Simulation summary

Heusler TiRu<sub>2</sub>Ga in Fm-3m
functional: SCAN
V/N: 13.8 Å^3/atom

intermetallic V<sub>5</sub>Pt in Cmmm
functional: SevenNet-0 (machine-learned potential)
min. optical phonon freq. at Γ (imag. as negative): 67.75 cm-1